DFT results

cubic BiSn (space group No. 225) was studied in RPBE, where its volume of the conventional unit cell equals 265.7 Å³ and its number of atoms in the cell equals 8.